BaZnF4 (space group Pnma) was studied in DFT-r2SCAN, where its electron effective mass equals 0.54 m_e.

C6H8N2O2 (space group P21/c) (+2.4% biaxial strain in the (001) plane) was studied in rVV10 (remark: doubtful), where its electron effective mass equals 2.70 m_e.